First-principles data

With r2SCAN+rVV10, we obtain for Bi2Ge2Se5 (P-3m1, #164) (orbitals: Bi Ge Se) an E_exf of 19.0 meV Å⁻², a relative Bi-s weight at the valence band edge of the isolated layer of 4 %, a proportion of bismuth p states at the top of the valence band of a free-standing single layer of 3 %, a relative Ge-s weight at the valence band edge of the isolated layer of 20 %, a proportion of germanium p states at the top of the valence band of a free-standing single layer of 2 % and a relative Se-s weight at the valence band edge of the isolated layer of 1 %.

Calculations on BaMnP (P4/nmm, #129) with r2SCAN+rVV10 yield an E_exf of 55.8 meV Å⁻², an E_exf of 153 meV/atom, a monolayer density of states at the Fermi level of 0.87 per eV per atom, a work function of the layer of 2.93 eV and a monolayer thickness t (top to bottom atomic plane) of 5.76 angstrom.

Calculations on PS (Pbcn, #60) with r2SCAN+D4 yield an E_exf of 18.3 meV Å⁻² and an exfoliation energy excluding the vdW contribution of 5.66 meV Å⁻².

Calculations on Sr6RhPt (Amm2, #38) with r2SCAN+rVV10 yield an E_exf of 46.8 meV Å⁻², an E_exf of 250 meV/atom, a monolayer density of states at the Fermi level of 0.37 per eV per atom, a ΔV_vac across the monolayer of 0.01 eV and a monolayer thickness t (top to bottom atomic plane) of 4.53 angstrom.

With r2SCAN+D4, we obtain for vanadium pentoxide (V2O5) (P2_1/m, #11) an E_exf of 14.0 meV Å⁻².

With r2SCAN+rVV10, we obtain for Ge8Se7S (P-1, #2) an E_exf of 29.7 meV Å⁻², an E_exf of 127 meV/atom, a monolayer IP of 5.08 eV, an electron affinity of the monolayer of 3.38 eV and a monolayer thickness t (top to bottom atomic plane) of 2.63 angstrom.

Calculations on NbMoSe5 (P2_1/m, #11) with r2SCAN+rVV10 yield an E_exf of 23.0 meV Å⁻², an E_exf of 58 meV/atom, a monolayer density of states at the Fermi level of 0.18 per eV per atom, a work function of the layer of 4.48 eV and a monolayer thickness t (top to bottom atomic plane) of 7.69 angstrom.

Calculations on Sn2Te3 (R-3m, #166) with r2SCAN+rVV10 yield an E_exf of 22.7 meV Å⁻².

Calculations on Mn7Sb10O18I8 (P-1, #2) with r2SCAN+U+rVV10 yield an E_exf of 16.8 meV Å⁻².

Calculations on Sr6IrCu (C2/m) with r2SCAN+rVV10 yield an E_exf of 41.0 meV Å⁻², an E_exf of 269 meV/atom, a monolayer density of states at the Fermi level of 0.48 per eV per atom, a work function of the layer of 2.32 eV and a monolayer thickness t (top to bottom atomic plane) of 3.95 angstrom.

With r2SCAN+rVV10, we obtain for GeSiTe3 (P-31m, #162) an E_exf of 20.6 meV Å⁻², an E_exf of 85 meV/atom, an exfoliation energy E_exf referenced to a more stable stacking sequence of 21.1 meV Å⁻², a monolayer density of states at the Fermi level of 0.51 per eV per atom and a work function of the layer of 5.15 eV.